Compound	Functional	Remark	Calculated Tauc gap [eV]	Refractive index at 633 nm
Ta2O5-doped TeO2 glass (5.3 mol% Ta2O5)	r²SCAN with HSE06's shift	a learned potential made the glass	3.669	2.221